Formula, Space group, System, Functional, Result
Zr2TiC3, P-3m1, -, DFT (r2SCAN), 4d orbital population per Zr atom (occupied states) 2.8; 3d orbital population per Ti atom (occupied states) 2.6; 2p orbital population per C atom (occupied states) 3.3; DOS-weighted average of E − EF over occupied C 2p states -2.70 eV
Li4Ca3Si2N6, C2/m, -, hybrid DFT (HSE06), "κL along the highest-κL direction (BTE, HSE06, 300 K) 5.01 W/m·K"
K2CuNbS4, Fddd, for T = 300 K, r²SCAN+rVV10, "grain-interior phonon thermal conductivity parallel to a at 100 nm grain size 1.5 W/m·K; lattice contribution to the thermal conductivity along b within one grain of size 100 nm 0.50 W/m·K; single-grain lattice thermal conductivity κl (c axis, 100 nm grain) 0.40 W/m·K"
Cu2SiSe0.312S2.688, Cc, random alloy, hybrid DFT (HSE06), computed band gap in the presence of spin-orbit coupling 2.32 eV; computed Eg bowing factor 0.19 eV